First-principles data

Within DFT (PBEsol), InMg2Ta in #123 is found to have a ρ × λ (directional average) of 19.11 10⁻¹⁶ Ω m², a ρλ figure of merit for basal-plane transport of 19.54 10⁻¹⁶ Ω m², a ρ × λ parallel to the c axis of 18.30 10⁻¹⁶ Ω m², a ν_VRH of 0.233, a polycrystalline longitudinal sound velocity of 4.676 km s⁻¹ and a transverse elastic wave velocity in the polycrystal of 2.758 km s⁻¹.